First-principles data

| Crystal | Space group | Functional | Remark | Magnetic moment [μB per formula unit] |
|---|---|---|---|---|
| Y<sub>3</sub>Pt<sub>3</sub>Ga<sub>8</sub> | C2/m | DFT-r2SCAN | - | 0.00 |
| ScCo<sub>4</sub>Zn | F-43m | rev-vdW-DF2 | - | 4.13 |
| PbPr2Sc2O7 | #139 | r²SCAN-L | another spin order may be lower | 4.00 |
| TiVMoN<sub>3</sub> | P2<sub>1</sub>/m | DFT-r2SCAN | - | 0.00 |